Sr4Ca4Co7FeO24 [Cm]
functional: r²SCAN+U
Sr 4d partial density of states at the Fermi level per eV per Sr atom: 0.003
Ca 3d partial density of states at the Fermi level per eV per Ca atom: 0.004
Co 3d partial density of states at the Fermi level per eV per Co atom: 0.10
Fe 3d partial density of states at the Fermi level per eV per Fe atom: 0.090
O 2p partial density of states at the Fermi level per eV per O atom: 0.12

SrIr2GeSi [P4/nmm]
functional: r²SCAN
Sr 4d partial density of states at the Fermi level per eV per Sr atom: 0.39
Ir 5d partial density of states at the Fermi level per eV per Ir atom: 0.43
Ge 4s partial density of states at the Fermi level per eV per Ge atom: 0.054
Ge 4p partial density of states at the Fermi level per eV per Ge atom: 0.49
Si 3p partial density of states at the Fermi level per eV per Si atom: 0.25